First-principles data

- trigonal Zn2ScO2N (P-3m1): DD-RSH-CAM calculated DD-RSH-CAM band gap 2.56 eV